Simulation summary

## tetragonal Yb$_{5}$Ag$_{3}$ [#140]
r²SCAN results
plasma frequency ω$_{p}$: 2.18 eV
Fermi-surface rms average of v$_{F}$: 2.28 ×10⁵ m/s
ρλ: 26.1 ×10⁻¹⁶ Ω m²
minimum plasma frequency: 2.01 eV
maximum plasma frequency: 2.26 eV
resistivity × MFP along the best axis: 24.2 ×10⁻¹⁶ Ω m²

## tetragonal Ti$_{2}$CuZn [#123]
r²SCAN results
plasma frequency ω$_{p}$: 2.86 eV
Fermi-surface rms average of v$_{F}$: 2.66 ×10⁵ m/s
ρλ: 16.9 ×10⁻¹⁶ Ω m²
minimum plasma frequency: 2.07 eV
maximum plasma frequency: 3.19 eV
resistivity × MFP along the best axis: 13.9 ×10⁻¹⁶ Ω m²

## Ti8In2C3N3 [P-3m1]
r²SCAN results
plasma frequency ω$_{p}$: 2.18 eV
Fermi-surface rms average of v$_{F}$: 2.62 ×10⁵ m/s
ρλ: 28.6 ×10⁻¹⁶ Ω m²
minimum plasma frequency: 1.47 eV
maximum plasma frequency: 2.46 eV
resistivity × MFP along the best axis: 22.8 ×10⁻¹⁶ Ω m²

## tetragonal Ta$_{5}$Cu$_{4}$Si$_{4}$ [#87]
r²SCAN results
plasma frequency ω$_{p}$: 2.65 eV
Fermi-surface rms average of v$_{F}$: 3.91 ×10⁵ m/s
ρλ: 28.4 ×10⁻¹⁶ Ω m²
minimum plasma frequency: 2.48 eV
maximum plasma frequency: 2.97 eV
resistivity × MFP along the best axis: 23.5 ×10⁻¹⁶ Ω m²

## Ta6RhIr [Pm-3]
r²SCAN results
plasma frequency ω$_{p}$: 3.82 eV
Fermi-surface rms average of v$_{F}$: 5.45 ×10⁵ m/s
ρλ: 18.6 ×10⁻¹⁶ Ω m²

## orthorhombic Y$_{3}$Ga$_{3}$Ge$_{2}$ [#63]
r²SCAN results
plasma frequency ω$_{p}$: 2.96 eV
Fermi-surface rms average of v$_{F}$: 4.33 ×10⁵ m/s
ρλ: 26.0 ×10⁻¹⁶ Ω m²
minimum plasma frequency: 2.87 eV
maximum plasma frequency: 3.08 eV
resistivity × MFP along the best axis: 24.5 ×10⁻¹⁶ Ω m²

## orthorhombic LaMg$_{2}$Zn [#63]
r²SCAN results
plasma frequency ω$_{p}$: 3.40 eV
Fermi-surface rms average of v$_{F}$: 3.93 ×10⁵ m/s
ρλ: 18.1 ×10⁻¹⁶ Ω m²
minimum plasma frequency: 2.85 eV
maximum plasma frequency: 3.84 eV
resistivity × MFP along the best axis: 15.0 ×10⁻¹⁶ Ω m²

## monoclinic NiAu$_{3}$Sn$_{6}$ [#14]
r²SCAN results
plasma frequency ω$_{p}$: 4.06 eV
Fermi-surface rms average of v$_{F}$: 5.98 ×10⁵ m/s
ρλ: 19.1 ×10⁻¹⁶ Ω m²
minimum plasma frequency: 3.84 eV
maximum plasma frequency: 4.37 eV
resistivity × MFP along the best axis: 16.9 ×10⁻¹⁶ Ω m²

## monoclinic TlCuSnTe$_{3}$ [#11]
r2SCAN+rVV10 results
plasma frequency ω$_{p}$: 1.88 eV
Fermi-surface rms average of v$_{F}$: 3.22 ×10⁵ m/s
ρλ: 50.5 ×10⁻¹⁶ Ω m²
minimum plasma frequency: 1.38 eV
maximum plasma frequency: 2.48 eV
resistivity × MFP along the best axis: 32.1 ×10⁻¹⁶ Ω m²

## cubic Zr$_{4}$N [#221]
r²SCAN results
plasma frequency ω$_{p}$: 4.45 eV
Fermi-surface rms average of v$_{F}$: 4.20 ×10⁵ m/s
ρλ: 10.8 ×10⁻¹⁶ Ω m²

## tetragonal La$_{8}$RuIr$_{5}$ [#82]
r²SCAN results
plasma frequency ω$_{p}$: 1.91 eV
Fermi-surface rms average of v$_{F}$: 2.39 ×10⁵ m/s
ρλ: 36.7 ×10⁻¹⁶ Ω m²
minimum plasma frequency: 1.79 eV
maximum plasma frequency: 1.96 eV
resistivity × MFP along the best axis: 34.9 ×10⁻¹⁶ Ω m²

## EuPd2As2 [I4/mmm]
r²SCAN results
plasma frequency ω$_{p}$: 3.87 eV
Fermi-surface rms average of v$_{F}$: 4.83 ×10⁵ m/s
ρλ: 16.4 ×10⁻¹⁶ Ω m²
minimum plasma frequency: 3.61 eV
maximum plasma frequency: 4.34 eV
resistivity × MFP along the best axis: 13.4 ×10⁻¹⁶ Ω m²

## tetragonal ZrCo$_{2}$Ni$_{4}$ [#139]
r²SCAN results
plasma frequency ω$_{p}$: 3.83 eV
Fermi-surface rms average of v$_{F}$: 2.83 ×10⁵ m/s
ρλ: 11.2 ×10⁻¹⁶ Ω m²
minimum plasma frequency: 3.81 eV
maximum plasma frequency: 3.88 eV
resistivity × MFP along the best axis: 9.74 ×10⁻¹⁶ Ω m²

## cubic Nb$_{3}$W [#225]
r²SCAN results
plasma frequency ω$_{p}$: 8.55 eV
Fermi-surface rms average of v$_{F}$: 6.82 ×10⁵ m/s
ρλ: 4.94 ×10⁻¹⁶ Ω m²

## rhombohedral Sc$_{4}$CoNi$_{2}$ [#166]
r²SCAN results
plasma frequency ω$_{p}$: 3.42 eV
Fermi-surface rms average of v$_{F}$: 4.01 ×10⁵ m/s
ρλ: 17.5 ×10⁻¹⁶ Ω m²
minimum plasma frequency: 3.28 eV
maximum plasma frequency: 3.49 eV
resistivity × MFP along the best axis: 16.8 ×10⁻¹⁶ Ω m²

## rhombohedral BaCu$_{2}$Ag [#166]
r²SCAN results
plasma frequency ω$_{p}$: 4.34 eV
Fermi-surface rms average of v$_{F}$: 6.36 ×10⁵ m/s
ρλ: 18.4 ×10⁻¹⁶ Ω m²
minimum plasma frequency: 2.76 eV
maximum plasma frequency: 4.95 eV
resistivity × MFP along the best axis: 15.2 ×10⁻¹⁶ Ω m²

## tetragonal Ta$_{4}$NiB [#124]
r²SCAN results
plasma frequency ω$_{p}$: 2.62 eV
Fermi-surface rms average of v$_{F}$: 3.02 ×10⁵ m/s
ρλ: 23.8 ×10⁻¹⁶ Ω m²
minimum plasma frequency: 2.29 eV
maximum plasma frequency: 3.20 eV
resistivity × MFP along the best axis: 16.9 ×10⁻¹⁶ Ω m²

## cubic La$_{3}$Fe$_{4}$Ga$_{4}$ [#217]
r²SCAN results
plasma frequency ω$_{p}$: 0.92 eV
Fermi-surface rms average of v$_{F}$: 1.29 ×10⁵ m/s
ρλ: 82.0 ×10⁻¹⁶ Ω m²

## monoclinic ScZrGaAl [#10]
r²SCAN results
plasma frequency ω$_{p}$: 3.81 eV
Fermi-surface rms average of v$_{F}$: 4.31 ×10⁵ m/s
ρλ: 15.5 ×10⁻¹⁶ Ω m²
minimum plasma frequency: 3.70 eV
maximum plasma frequency: 3.99 eV
resistivity × MFP along the best axis: 14.9 ×10⁻¹⁶ Ω m²

## Heusler ScAu$_{2}$In
r²SCAN results
plasma frequency ω$_{p}$: 6.22 eV
Fermi-surface rms average of v$_{F}$: 8.06 ×10⁵ m/s
ρλ: 11.1 ×10⁻¹⁶ Ω m²

## hexagonal ScS [#194]
r²SCAN results
plasma frequency ω$_{p}$: 2.72 eV
Fermi-surface rms average of v$_{F}$: 3.51 ×10⁵ m/s
ρλ: 27.8 ×10⁻¹⁶ Ω m²
minimum plasma frequency: 1.83 eV
maximum plasma frequency: 3.06 eV
resistivity × MFP along the best axis: 23.2 ×10⁻¹⁶ Ω m²

## ZrRhPdGa [I-4m2]
r²SCAN results
plasma frequency ω$_{p}$: 1.66 eV
Fermi-surface rms average of v$_{F}$: 3.67 ×10⁵ m/s
ρλ: 72.4 ×10⁻¹⁶ Ω m²
minimum plasma frequency: 1.54 eV
maximum plasma frequency: 1.87 eV
resistivity × MFP along the best axis: 53.6 ×10⁻¹⁶ Ω m²

## cubic SrPt$_{4}$Tl [#216]
r²SCAN results
plasma frequency ω$_{p}$: 3.80 eV
Fermi-surface rms average of v$_{F}$: 6.05 ×10⁵ m/s
ρλ: 21.0 ×10⁻¹⁶ Ω m²

## orthorhombic PdAu$_{14}$In [#38]
r²SCAN results
plasma frequency ω$_{p}$: 6.00 eV
Fermi-surface rms average of v$_{F}$: 9.12 ×10⁵ m/s
ρλ: 13.6 ×10⁻¹⁶ Ω m²
minimum plasma frequency: 5.74 eV
maximum plasma frequency: 6.27 eV
resistivity × MFP along the best axis: 12.7 ×10⁻¹⁶ Ω m²